Crystal  Space group  Case  Theory  Formation energy from the elements [eV/atom]
(Mg0.881Pd0.119)2Si  Fm-3m  random substitutional alloy  DFT (r2SCAN)  -0.19